Compound  Method  Remark  Next-level splitting [meV]
GaAs (dopant: Cd, doping level: 1.3×10¹⁴/cm³, strain: +0.315%)  VASP (PBEsol)  the next with an even envelope  10.4
Ge-doped GaAs (2.2×10¹³ cm⁻³) under +0.5% strain  VASP (r2SCAN)  the next with an even envelope  19.9
Mg-doped GaP (4×10¹³ cm⁻³) under +0.42% strain  effective-mass theory with HSE06 parameters and dopant level  the next with an even envelope  24.2
Si with 5×10¹⁶ cm⁻³ Bi at −0.08% strain  VASP (r2SCAN)  the next with an even envelope  23.5
Be-doped InP (4×10¹³ cm⁻³) under +0.6% strain  VASP (r2SCAN)  the next with an even envelope  25.7